DFT results

r2SCAN predicts that monoclinic LaYRu2CSi2 [Cm, #8] has a formation energy from the elements of -0.8 eV/atom.
r2SCAN predicts that orthorhombic Ba4BiInO8(0 1 0) [Cmmm, #65] has a specific surface energy of 0.6 J m⁻².
HSE06 predicts that orthorhombic NaBeN [Cmce, #64] has a theoretical band gap of 2.4 eV.
BEEF-vdW predicts that MnGaGe [P4/nmm] (-1.6% uniaxial strain along [100]) (remark: doubtful) has a cell volume per atom of 15 Å³/atom.
r2SCAN+rVV10 gives rhombohedral SrPtCl6 [R-3m, #166] a formation energy from the elements of -1.5 eV/atom.
HSE06 predicts that Na_i migration in ordered zinc blende SiGe (charge state +1) has a barrier to long-range migration in 3D of 1.09 eV.
r2SCAN+rVV10 with HSE06 band edges predicts that Ho on Ag's site in AgZnGaTe3 [Cm] (in the growth that favours it most) (remark: further charges may be stable) has a formation energy at the VBM for charge state +2 of 1.67 eV, a formation energy at the VBM for charge state +1 of 2.50 eV and a formation energy at the VBM for charge state 0 of 3.10 eV.
r2SCAN gives orthorhombic Y5AlSi5 [Cmcm, #63] an average Bader volume of Y of 16.6 Å3, an average Bader volume of Al of 16.7 Å3 and an average Bader volume of Si of 26.6 Å3.
r2SCAN+rVV10 predicts that MAX-phase Ti2AlN(0001) on rhombohedral AgScO2(0001) has a shortest distance across the interface of 2.64 Å and an interface dipole (ID) of 1.15 eV.
r2SCAN+rVV10 predicts that orthorhombic Cd3SeS2 [Fdd2, #43] has a net magnetization of 0.0 μB/atom.
Boltzmann transport with scattering in proportion to the density of states (r2SCAN's bands fitted to HSE06's, with spin-orbit coupling) predicts that LuAgMgTe3 [P63mc] (temperature: 600, bands: hse06, doping: 19) has a Seebeck coefficient at 600 K and an electron concentration of 10¹⁹ cm⁻³ (scattering rate proportional to the DOS) of -465 μV/K and a Seebeck coefficient α at nh = 10¹⁹ cm⁻³ and T = 600 K with relaxation time τ ∝ 1/DOS of 302 μV/K.
r2SCAN gives monoclinic FeRuP8 [C2, #5] (temperature: 300) a lattice thermal conductivity along the most conductive direction at 300 K (BTE, r2SCAN) of 33.53 W m-1 K-1, a directionally averaged lattice thermal conductivity κl at 300 K for a monoisotopic composition (Peierls–Boltzmann equation, r2SCAN) of 28.97 W m-1 K-1, a four-phonon scattering fraction for heat-carrying modes at 300 K from the Boltzmann transport equation with r2SCAN of 2.4 %, a thermal-conductivity-weighted median phonon mean free path at 300 K from r2SCAN BTE calculations of 85.2 nm, a κ_lat along the a axis at 300 K from the phonon Boltzmann equation in r2SCAN of 33.53 W m-1 K-1 and a BTE-calculated b-direction phonon thermal conductivity κph at 300 K in r2SCAN of 28.39 W m-1 K-1.